DFT results

With r2SCAN+U, we obtain for Mn2TaO5 (Cmcm) a states at Fermi level with spin-orbit coupling of 0.31 per eV per atom.
Calculations on Fe3Pt3Cu2 (Immm) with r2SCAN yield a states at Fermi level with spin-orbit coupling of 0.44 per eV per atom and a cohesive energy with spin-orbit coupling of 4.83 eV/atom.
With r2SCAN, we obtain for Cu6CoSnS8 (F-43m) a states at Fermi level with spin-orbit coupling of 0.71 per eV per atom.
Calculations on BiNiTeO6 (P-31c) with r2SCAN+U yield a states at Fermi level with spin-orbit coupling of 0.21 per eV per atom.
With r2SCAN, we obtain for HfZrPdZn (P4mm) a states at Fermi level with spin-orbit coupling of 0.71 per eV per atom.
With r2SCAN, we obtain for Ba2PdPt4Sn3 (P-4m2) a states at Fermi level with spin-orbit coupling of 0.54 per eV per atom.
With r2SCAN, we obtain for Ir5InAl4 (P4/mmm) a states at Fermi level with spin-orbit coupling of 0.25 per eV per atom.
With r2SCAN, we obtain for AgSn5 (Cmmm) a states at Fermi level with spin-orbit coupling of 0.44 per eV per atom.